First-principles data

LiGaS2 [I-42d] by PBE0-1/3 -> unit cell volume 316.8 Å³, number of atoms in the cell 16
AgRu [P-6m2, hexagonal] by MACE-MPA-0 (machine-learned potential) -> unit cell volume 31.41 Å³, number of formula units Z 1, volume per atom 15.71 Å³